Simulation summary

* La7ZnCl12 in R-3: r2SCAN+rVV10 electron effective mass m* 0.42 m_e
* KSn2(PO4)3 in R-3: r2SCAN meta-GGA electron effective mass m* 0.55 m_e
* orthorhombic PdCuBiSe3 in No. 19: r2SCAN meta-GGA electron effective mass m* 0.41 m_e
* KTlIn2Te4 in I422: r2SCAN+rVV10 electron effective mass m* 0.30 m_e
* Bi2MoO6 in Pbca: r2SCAN meta-GGA electron effective mass m* 0.37 m_e
* BaTeSe2 in P2/m: r2SCAN+rVV10 electron effective mass m* 0.22 m_e
* tetragonal Ga5PAs4 in No. 119: r2SCAN meta-GGA electron effective mass m* 0.07 m_e
* RbCa(NH2)3 in C2/c: r2SCAN meta-GGA electron effective mass m* 0.48 m_e
* monoclinic LaPbO2F in No. 11: HSE06 hybrid DFT electron effective mass m* 0.89 m_e
* orthorhombic Ba4TeSeH4 in No. 65: DFT-LDA electron effective mass m* 0.43 m_e
* hexagonal NaCs2C6N9 in No. 176: r2SCAN meta-GGA electron effective mass m* 0.82 m_e
* tetragonal CuPN2 in No. 122, -0.8% biaxial strain in the (100) plane: DFT (PBEsol) electron effective mass m* 0.42 m_e